Computed values

Gd3Ir (Pnma) / DFT (r2SCAN) / magnetisation 2.39 T / spin polarisation at Fermi level 20 %
CsKSb (cesium potassium antimonide) (Pnma, orthorhombic) / r2SCAN+rVV10 / volume 41.9 Å³ per atom
ScZn2Sb (I4/mmm) / r2SCAN+SOC / density of states within about 0.2 eV of the Fermi level 0.545 states/eV per atom / mean Fermi velocity 6.178 10⁵ m/s
FrEuSb (francium europium antimonide) (P4/nmm, tetragonal) / r2SCAN+rVV10 / field gradient Vzz (Sb) 5.02 ×10²¹ V/m² / field gradient's asymmetry (Sb) 0.00 / quadrupole coupling size (Sb) 65.9 MHz / highest NQR line (Sb) 19.8 MHz
Ta₂Co₂GaSb (tantalum cobalt gallium antimonide) (I-42d, tetragonal) / DFT (r2SCAN) / gap slope with pressure 4.2 meV/GPa / calculated gap slope with log volume -0.78 eV / calculated least direct gap slope with log volume -0.78 eV / hydrostatic bulk modulus 188 GPa
Al₅P₄As (I-4m2, tetragonal), uniaxially strained by -3.6% along [100], zero transverse strain / hybrid DFT (HSE06) / calculated band gap 1.86 eV
TaSeAt (F-43m, cubic) / r2SCAN+rVV10 / mean Bader charge (Ta) 1.30 e / mean Bader charge (Se) -0.87 e / mean Bader charge (At) -0.43 e
1T-HfTe₂, hole-type charge carriers / HSE06+SOC / highest power factor over relaxation time (300 K) 1.3 ×10¹⁰ W/(m K² s) / highest power factor over relaxation time (600 K) 4.6 ×10¹⁰ W/(m K² s) / highest power factor over relaxation time (900 K) 9.0 ×10¹⁰ W/(m K² s)
F-43m ScAuSn(100) on R-3m NaRhO2(10-14) / r2SCAN+rVV10 / work of separation 1.47 J/m² / shortest distance across 2.05 Å / interface dipole 0.37 eV
KUTiO₅ (potassium uranium titanium oxide) (C2/c, monoclinic) / r2SCAN+U / mean electron mass 4.30 electron masses
MgSb2Se4 (Pnma) / hybrid DFT (HSE06) / calculated band gap 1.45 eV
Ba-Pd-Zn compound BaPdZn₂ (R-3m, rhombohedral), biaxially strained by +3.6% in the (0001) plane, cell otherwise fixed / DFT (r2SCAN) / mean distance to the nearest neighbour 2.825 Å / shortest distance from Ba to its first shell of neighbours 3.270 Å / longest distance from Ba to its first shell of neighbours 3.888 Å